{"formula": "tetragonal UCu4Al8", "sg": "#139", "xc": "r²SCAN", "mean Bader basin volume (U) [Å³]": 22.3, "mean Bader basin volume (Cu) [Å³]": 17.7, "mean Bader basin volume (Al) [Å³]": 12.9}
{"formula": "tetragonal Ca2AgAu4Si3", "sg": "#115", "xc": "r²SCAN", "mean Bader basin volume (Ca) [Å³]": 14.0, "mean Bader basin volume (Ag) [Å³]": 19.0, "mean Bader basin volume (Au) [Å³]": 25.2, "mean Bader basin volume (Si) [Å³]": 16.3}
{"formula": "K5BiO5", "sg": "C2", "xc": "r²SCAN", "mean Bader basin volume (K) [Å³]": 20.6, "mean Bader basin volume (Bi) [Å³]": 15.7, "mean Bader basin volume (O) [Å³]": 18.3}
{"formula": "orthorhombic YNi2In3", "sg": "#63", "xc": "r²SCAN", "mean Bader basin volume (Y) [Å³]": 16.8, "mean Bader basin volume (Ni) [Å³]": 16.1, "mean Bader basin volume (In) [Å³]": 21.9}
{"formula": "monoclinic Cs4HClF2", "sg": "#10", "xc": "r2SCAN+rVV10", "mean Bader basin volume (Cs) [Å³]": 38.2, "mean Bader basin volume (H) [Å³]": 22.6, "mean Bader basin volume (Cl) [Å³]": 36.0, "mean Bader basin volume (F) [Å³]": 18.5}
{"formula": "orthorhombic Ca4(CN2)N2", "sg": "#62", "xc": "r²SCAN", "mean Bader basin volume (Ca) [Å³]": 13.4, "mean Bader basin volume (C) [Å³]": 7.3, "mean Bader basin volume (N) [Å³]": 19.9}
{"formula": "triclinic C17H16O5", "sg": "#2", "xc": "r2SCAN+rVV10", "mean Bader basin volume (C) [Å³]": 9.5, "mean Bader basin volume (H) [Å³]": 6.3, "mean Bader basin volume (O) [Å³]": 15.3}
{"formula": "Ba4Au3Sn", "sg": "Pmm2", "xc": "r²SCAN", "mean Bader basin volume (Ba) [Å³]": 31.3, "mean Bader basin volume (Au) [Å³]": 38.5, "mean Bader basin volume (Sn) [Å³]": 42.0}
{"formula": "C8H12BiCu2I5N4", "sg": "P-1", "xc": "r2SCAN+rVV10", "mean Bader basin volume (Bi) [Å³]": 24.5, "mean Bader basin volume (Cu) [Å³]": 14.3, "mean Bader basin volume (C) [Å³]": 10.6, "mean Bader basin volume (N) [Å³]": 19.0, "mean Bader basin volume (H) [Å³]": 6.3, "mean Bader basin volume (I) [Å³]": 47.9}
{"formula": "Mo2CoIr", "sg": "Pmm2", "xc": "r²SCAN", "mean Bader basin volume (Mo) [Å³]": 13.4, "mean Bader basin volume (Co) [Å³]": 12.1, "mean Bader basin volume (Ir) [Å³]": 17.3}
{"formula": "orthorhombic CuAuZn3", "sg": "#63", "xc": "r²SCAN", "mean Bader basin volume (Cu) [Å³]": 12.4, "mean Bader basin volume (Au) [Å³]": 19.9, "mean Bader basin volume (Zn) [Å³]": 12.7}
{"formula": "tetragonal Y2ScPd9", "sg": "#123", "xc": "r²SCAN", "mean Bader basin volume (Y) [Å³]": 13.1, "mean Bader basin volume (Sc) [Å³]": 10.0, "mean Bader basin volume (Pd) [Å³]": 18.2}